DFT results

CoPd₂Ni₉ (I4/mmm, tetragonal), I4/mmm chemical order, 56% hetero-pairs by MACE-MPA-0 (machine-learned potential) -> energy relative to the P4/mmm order 4.600 meV/atom